Simulation summary

| Crystal | Symmetry | Theory | Net moment [μB per atom] |
|---|---|---|---|
| tetragonal KBa2H2I3 | I4/mmm | DFT-r2SCAN | 0.0 |